| compound | space group | theory | result |
|---|---|---|---|
| monoclinic Fe₈GaO₁₆Zn₃ | Pm | r2SCAN+U shifted to the HSE06 gap | refractive index (589 nm, nearly ⊥ bc plane) 2.21; b-axis refractive index at 589 nm 2.36; RI at 589 nm (3° from the c axis) 2.37 |
| tetragonal B₄O₁₄Sr₅Te | P4/mnc | r2SCAN shifted to the HSE06 gap | ordinary refractive index at 589 nm 1.74; nc(589 nm) 1.78 |
| Na3CuSe2 | R-3c | r2SCAN+rVV10 shifted to the HSE06 gap | ordinary refractive index at 589 nm 2.03; nc(589 nm) 2.30 |
| orthorhombic Ce₃O₈Pu | Cmmm | r2SCAN shifted to the HSE06 gap | real part of the refractive index for E ∥ a at 589 nm 2.51; b-axis refractive index at 589 nm 2.53; nc(589 nm) 2.46 |
| hexagonal AsNaSr | P6̄2m | r2SCAN+rVV10 shifted to the HSE06 gap | ordinary refractive index at 589 nm 3.33; nc(589 nm) 3.32 |
| monoclinic Bi₄CdS₇ | Cm | r2SCAN shifted to the HSE06 gap+SOC | RI at 589 nm (31° from the c axis) 4.11; index of refraction at 589 nm along a principal axis tilted 15° from a 4.45; b-axis refractive index at 589 nm 4.63 |
| monoclinic C₁₃H₁₆O₂ | P2₁ | r2SCAN+rVV10 shifted to the HSE06 gap | index of refraction at 589 nm along a principal axis tilted 18° from a 1.62; b-axis refractive index at 589 nm 1.63; RI at 589 nm (37° from the c axis) 1.79 |
| rhombohedral CdK₂O₆Se₂ | R3̄m | r2SCAN shifted to the HSE06 gap | ordinary refractive index at 589 nm 1.85; nc(589 nm) 1.70 |
| CdSeF6 | R-3 | r2SCAN shifted to the HSE06 gap | ordinary refractive index at 589 nm 1.74; nc(589 nm) 1.76 |
| monoclinic Cl₃Zr | C2/m | r2SCAN+rVV10 shifted to the HSE06 gap | RI at 589 nm (22° from the c axis) 1.99; index of refraction at 589 nm along a principal axis tilted 22° from a 2.14; b-axis refractive index at 589 nm 2.92 |
| monoclinic C₈H₂₃Cl₂N₃V | Cc | r2SCAN+rVV10 shifted to the HSE06 gap | real part of the refractive index for E ∥ a at 589 nm 1.56; refractive index at 589 nm normal to the ab plane 1.58; b-axis refractive index at 589 nm 1.68 |
| monoclinic AsBa₄BiI₂ | P2/m | r2SCAN shifted to the HSE06 gap+SOC | b-axis refractive index at 589 nm 2.73; RI at 589 nm (13° from the c axis) 2.81; index of refraction at 589 nm along a principal axis tilted 32° from a 2.88 |
| orthorhombic AuBaFS | Cmme | r2SCAN shifted to the HSE06 gap | real part of the refractive index for E ∥ a at 589 nm 2.69; b-axis refractive index at 589 nm 2.43; nc(589 nm) 2.37 |
| triclinic Br₈Cd₂MnTl | P1̄ | r2SCAN+U+rVV10 shifted to the HSE06 gap | RI at 589 nm (48° from the c axis) 1.28; principal refractive index at 589 nm (35° from b) 1.64; RI at 589 nm (44° from the c axis) 1.97 |
| orthorhombic ClFO₂S | Pca2₁ | r2SCAN+rVV10 shifted to the HSE06 gap | real part of the refractive index for E ∥ a at 589 nm 1.60; b-axis refractive index at 589 nm 1.55; nc(589 nm) 1.64 |
| monoclinic AcFO₂Pb | P2₁/m | r2SCAN shifted to the HSE06 gap | RI at 589 nm (20° from the c axis) 1.94; b-axis refractive index at 589 nm 2.01; index of refraction at 589 nm along a principal axis tilted 42° from a 2.01 |
| rhombohedral S₂Sb₂Te | R3m | r2SCAN+rVV10 shifted to the HSE06 gap | ordinary refractive index at 589 nm 6.17; nc(589 nm) 5.09 |
| Ba2HgZnO2Se2 | P3m1 | r2SCAN shifted to the HSE06 gap | ordinary refractive index at 589 nm 2.77; nc(589 nm) 2.32 |
| Ba2EuRuO6 | C2/m | r2SCAN shifted to the HSE06 gap | b-axis refractive index at 589 nm 2.52; RI at 589 nm (6° from the c axis) 2.54; refractive index (589 nm, nearly ⊥ bc plane) 2.66 |
| orthorhombic GaLiS₂ | - | r2SCAN shifted to the HSE06 gap | real part of the refractive index for E ∥ a at 589 nm 2.23; b-axis refractive index at 589 nm 2.21; nc(589 nm) 2.23 |
| triclinic FeMgO₁₄P₄V | P1 | r2SCAN+U shifted to the HSE06 gap | principal refractive index at 589 nm (50° from b) 1.69; RI at 589 nm (44° from the c axis) 1.76; index of refraction at 589 nm along a principal axis tilted 42° from a 1.78 |
| rhombohedral AgK₅Sb₂ | R3̄m | r2SCAN+rVV10 shifted to the HSE06 gap | ordinary refractive index at 589 nm 2.88; nc(589 nm) 4.58 |
| orthorhombic N₂Na₂Si | Ibam | r2SCAN shifted to the HSE06 gap | real part of the refractive index for E ∥ a at 589 nm 1.88; b-axis refractive index at 589 nm 1.82; nc(589 nm) 1.95 |
| monoclinic Br₂CoCs₂F₂ | C2/m | r2SCAN+U+rVV10 shifted to the HSE06 gap | index of refraction at 589 nm along a principal axis tilted 17° from a 1.68; RI at 589 nm (13° from the c axis) 1.73; b-axis refractive index at 589 nm 1.75 |
| rhombohedral Ac₃Na₄NpS₈ | R3̄m | r2SCAN+rVV10 shifted to the HSE06 gap | ordinary refractive index at 589 nm 2.42; nc(589 nm) 2.16 |
| triclinic BiCl₈Mn₂Tl | P1̄ | r2SCAN+U+rVV10 shifted to the HSE06 gap | index of refraction at 589 nm along a principal axis tilted 31° from a 2.00; RI at 589 nm (52° from the c axis) 2.03; RI at 589 nm (39° from the c axis) 2.04 |
| tetragonal CdF₄Tl₂ | I4/mmm | r2SCAN shifted to the HSE06 gap | ordinary refractive index at 589 nm 1.84; nc(589 nm) 1.87 |
| monohydrocalcite (CaCO₃·H₂O) | - | r2SCAN+rVV10 shifted to the HSE06 gap | ordinary refractive index at 589 nm 1.63; nc(589 nm) 1.58 |
| Rb2ThS3 | C2/m | r2SCAN+rVV10 shifted to the HSE06 gap | refractive index at 589 nm normal to the ab plane 2.11; b-axis refractive index at 589 nm 2.19; real part of the refractive index for E ∥ a at 589 nm 2.19 |
| triclinic C₁₄H₁₂O₃ | P1̄ | r2SCAN+rVV10 shifted to the HSE06 gap | RI at 589 nm (44° from the c axis) 1.65; principal refractive index at 589 nm (32° from b) 1.81; RI at 589 nm (46° from the c axis) 1.93 |
| orthorhombic CrLaOS₂ | Pnma | r2SCAN shifted to the HSE06 gap | real part of the refractive index for E ∥ a at 589 nm 2.76; b-axis refractive index at 589 nm 3.24; nc(589 nm) 2.91 |
| rhombohedral Cs₄Pm₃S₈Y | R3̄m | r2SCAN+rVV10 shifted to the HSE06 gap | ordinary refractive index at 589 nm 2.32; nc(589 nm) 2.23 |